According to HSE06, sodium tetrathiotantalate (P-43m) has an energy of formation of -1.24 eV per atom. At the HSE06 level, LaScSe₃ (Cmcm) shows a theoretical band gap of 0.85 eV.